Formula; Symmetry; Method; Result
SrEuRh4As4 (strontium europium rhodium arsenide); P4/mmm; r2SCAN; "max. atomic moment 6.85 Bohr magnetons; μ0M 0.00 T; absolute spin polarisation at the Fermi level 0.0 %; energy advantage of parallel spin alignment over the best alternative arrangement -2 meV per magnetic atom"
PbMn4O5 (lead manganese oxide); R-3m; r2SCAN+U; "max. atomic moment 4.27 Bohr magnetons; μ0M 0.00 T; energy advantage of parallel spin alignment over the best alternative arrangement -50 meV per magnetic atom"